First-principles data

Sc3Sn in Pm-3m was studied in vdW-DF-C09, where its energy of formation equals -0.48 eV per atom. A vacant Al site in Sr3Al2As4 in C2/c was studied in HSE06 (remark: further charges may be stable), where its transition level above valence band (+3/+1) equals 0.12 eV, its transition level below conduction band (+3/+1) equals 1.65 eV, its transition level above valence band (+1/-1) equals 0.56 eV, its transition level below conduction band (+1/-1) equals 1.22 eV, its transition level above valence band (-1/-3) equals 0.75 eV and its transition level below conduction band (-1/-3) equals 1.03 eV. monolayer ZrSe2 on Ru(10-10) was studied in r2SCAN+rVV10 with HSE06 band edges (remark: the sheet didn't stay whole; this method failed a lab check: a barrier's change between two contacts, against spectra), where its electron barrier equals 0.465 eV and its hole barrier equals 0.577 eV. silver(I) metaphosphate (AgPO3) in P2_1/c was studied in r2SCAN, where its rms displacement along one axis at 298 K (Ag) equals 0.148 Å, its rms displacement along one axis at 298 K (P) equals 0.104 Å and its rms displacement along one axis at 298 K (O) equals 0.133 Å.